Computed values

Q: What does r2SCAN shifted to the HSE06 gap give for AgHfO6Te in C2/c?
A: The refractive index nb at 589 nm is 2.38, the refractive index (589 nm, 43° from c) is 2.55 and the refractive index at 589 nm in a direction 44° from the a axis is 4.23.

Q: What does r2SCAN+rVV10 shifted to the HSE06 gap give for niobium(III) bromide in P-1?
A: The refractive index (589 nm, 39° from c) is 2.16, the refractive index at 589 nm in a direction 63° from the a axis is 2.37 and the refractive index at 589 nm in a direction 32° from the b axis is 3.59.

Q: What does r2SCAN+rVV10 shifted to the HSE06 gap give for KGdSe4 in P4/nbm?
A: The ordinary refractive index at 589 nm is 3.16 and the nc(589 nm) is 2.36.

Task: estimate the r2SCAN shifted to the HSE06 gap result for Ag2GeS3 in P2_1/c.
Answer: refractive index (589 nm, 6° from c) 2.64, refractive index nb at 589 nm 2.72 and refractive index at 589 nm nearly parallel to a* 2.74